r²SCAN+U gives a (01$\bar{1}$)-oriented surface of Co$_3$Ca$_2$O$_8$ [#2] (O-terminated, with O and CaCo beneath) a local magnetic moment of the topmost Co atoms of 0.88 μB.

r²SCAN+rVV10 with HSE06 band edges gives cubic barium stannate (110) covered by cubic lithium antimonide (110), fit 2 a VBM of the film relative to the substrate of 3.35 eV and a CBM of the film relative to the substrate of 1.79 eV.

SevenNet-l3i5 (machine-learned potential) predicts that Co$_4$MoTa [#216] has a bulk elastic modulus of 226 GPa.

HSE06 predicts that Nb2Ir2InBi [I-42d] has a calculated direct band gap of 1.04 eV, a calculated E$_g$ (with SOC) of 1.03 eV and a calculated direct gap E$_g$,dir with spin-orbit coupling included of 1.03 eV.

PBEsol predicts that Pd$_3$V [#166] has a calculated band-gap energy of 0.00 eV.

r2SCAN predicts that Pd$_{14}$NbSc [#123] has a L* of 83, a color coordinate a* of 0.00, a colour coordinate b* of 2 and a C* of 2.

r2SCAN predicts that Cu$_2$KSe$_2$ [#139] has an ε$_2$^inter(3 eV) of 0.39 and an ε$_2$^inter(5 eV) of 6.8.

r2SCAN predicts that Cu$_2$MgSr$_2$ [#127] has a real part of the dielectric constant at a wavelength of 633 nm of -12 and an optical dielectric constant (imaginary part, 633 nm) of 7.9.

r2SCAN gives RhAgLi$_2$F$_8$ [#65] a MFA critical temperature T$_c$ of 76 K and a θ$_{CW}$ of -7.1 K.

r²SCAN+SOC gives wurtz-stannite CdAg$_2$SiS$_4$ an undoped electrical conductivity over relaxation time along the a axis at 900 K of 0.00055 ×10¹⁸ per Ω m s, a σ$_{bb}$/τ at zero doping and T = 900 K of 0.00040 ×10¹⁸ per Ω m s and a σ$_{cc}$/τ at zero doping and T = 900 K of 0.00043 ×10¹⁸ per Ω m s.

r2SCAN predicts that Ga$_4$SmCa [#216] has a cell volume per atom of 20.2 Å³ per atom.

r²SCAN+U gives Ca2MnNbO6 [P21/c] an energy above the ground-state hull of 7 meV per atom and a density ρ of 4.61 g/cc.

r²SCAN+rVV10 predicts that amorphous 30.8Al$_2$O$_3$–46.2SiO$_2$–23.1Y$_2$O$_3$ (mol%) (remark: a learned potential made the glass) has a harmonic heat capacity at 100 K of 0.221 J/g·K, a harmonic heat capacity at 150 K of 0.351 J/g·K, a harmonic heat capacity at 200 K of 0.457 J/g·K, a harmonic heat capacity at 250 K of 0.542 J/g·K, a harmonic heat capacity at room temperature of 0.610 J/g·K and a harmonic heat capacity at 400 K of 0.705 J/g·K.

r2SCAN predicts that AgPd$_3$Ti$_8$ [#123] has a Ti 3d projected DOS at the Fermi level (states/eV per Ti atom) of 0.63, a Pd 4d projected DOS at the Fermi level (states/eV per Pd atom) of 0.22 and an Ag 4d projected DOS at the Fermi level (states/eV per Ag atom) of 0.053.

r2SCAN predicts that Ir$_6$Hf$_3$MnMg$_2$ [#71] has a lowest optical phonon frequency at Γ (imaginary shown as negative) of 79.00 1/cm.

r²SCAN shifted to the HSE06 gap gives Sn$_4$BiLa$_3$O$_{14}$ [#166] an optical absorption edge at 1 μm⁻¹ (direct transitions only) of 5.23 eV, a calculated energy difference ΔE (absorption onset minus band gap) of 0.68 eV, an optical absorption edge at 10 μm⁻¹ (direct transitions only) of 5.36 eV, an absorption coefficient at 589 nm from direct transitions of 0.00 per μm and a limiting efficiency of a 0.5-micrometre-thick solar cell based on the direct absorption spectrum of 0.0 %.

r2SCAN gives Ag$_5$F$_7$ [#2] an average Bader volume per Ag atom of 16.8 Å³ and an average Bader volume per F atom of 12.7 Å³.

HSE06 predicts that NH4CaBr3 [Pnma] has a calculated direct band gap of 5.53 eV and a calculated E$_g$ (with SOC) of 5.44 eV.

HSE06 gives a neutral La vacancy (next to 5 Ga and 2 Rh) in La4RhGa3 [Pmm2] (32-atom cell, from the pure elements) (remark: doubtful: it includes the strain energy of another functional's geometry) a formation enthalpy of 2.72 eV.

r²SCAN+rVV10 gives MgCN2 [R-3m] (-1% uniaxial strain along [0001]) a cell volume per atom of 10.7 Å³ per atom.

perturbation theory (r²SCAN) gives chalcopyrite Ga2AsP [I-42d] an electronic relative permittivity ε$_{el}$ provided to AMSET of 10.3.

HSE06 predicts that Sb in place of As at the interface of TiN(001) on In0.5Ga0.5As(001) (1.44×10¹⁴ per cm²) (remark: the Fermi level reaches a band edge; an idealized interface; the same calculation in r2SCAN failed its lab check on Si and Ge) has an electron barrier height of -0.21 eV and a barrier height for hole injection from the contact of 0.84 eV.

vdW-DF3-opt2 gives GePTe$_3$ [#148] (+1.5% biaxial strain in the (0001) plane) a lowest optical phonon frequency at Γ (imaginary shown as negative) of 46.31 1/cm.

r²SCAN+rVV10 predicts that cubic ScPt$_3$(110) on tetragonal copper gallium diselenide (110) (remark: this method failed a lab check: work of separation) has a work of separation of 2.21 J/m2.

r2SCAN predicts that AgPt$_4$La$_2$Ge$_3$ [#115] has a L* of 73, a color coordinate a* of 3, a colour coordinate b* of 1 and a C* of 3.

r2SCAN gives Ga$_3$Ir$_2$Ba [#63] (remark: metallic, and in good metals electrons carry most of the heat) a Pugh ratio (K/G) of 2.19, a speed of sound (longitudinal) of 4.19 km s⁻¹, a transverse sound velocity of 2.23 km s⁻¹, an average sound speed v$_{avg}$ of 2.50 km s⁻¹, a Debye characteristic temperature of 276 K and a minimum phonon thermal conductivity of 0.66 W/mK.

r²SCAN, at 300 K with vibrations gives NbMnPd6 [P4/mmm] a phonon-corrected volume V at room temperature from the r2SCAN meta-GGA of 15.26 Å³ per atom.

phonons alone in r²SCAN, at 300 K predicts that Sc3AlN [Pm-3m] has a r2SCAN electron mean free path at room temperature, including any spin-orbit correction of 8.8 nm and a resistivity due to phonon scattering at room temperature, calculated with the r2SCAN functional and any correction for spin-orbit interaction of 22.53 micro-ohm cm.

r²SCAN shifted to the HSE06 gap gives MgCa$_2$H$_6$ [#164] a refractive index at 589 nm (E ⊥ c) of 2.17 and a refractive index for 589 nm light polarised parallel to the c-axis of 2.21.

r²SCAN+SOC gives IrInSe$_3$ [#148] (remark: The undoped crystal's own electrons and holes change the coefficient by 10 μV/K or more up to 10¹⁸ per cm³ at 300 K, up to 10²⁰ at 600 K and up to 10²⁰ at 900 K, and the second set's often at heavier doping and lower temperature too. Those values, of which some even have their sign reversed, hang on the gap, and on giving electrons and holes the same relaxation time. r2SCAN usually makes a gap too narrow. HSE06 gives these bands a gap of 0.73 eV) an intrinsic conductivity normalised by the relaxation time τ at room temperature of 0.012 ×10¹⁸ per Ω m s, an intrinsic conductivity normalised by the relaxation time τ at 600 K of 0.48 ×10¹⁸ per Ω m s and an intrinsic conductivity normalised by the relaxation time τ at 900 K of 1.6 ×10¹⁸ per Ω m s.

PBEsol gives V$_{\mathrm{Mo}}^{0}$ (15-fold site) in NiMo$_9$Si$_6$ [#5] (32-atom cell, from the pure elements) a formation enthalpy of 2.14 eV.

BEEF-vdW predicts that CuNb3O8 [P21/c] has a formation enthalpy of -2.35 eV/atom.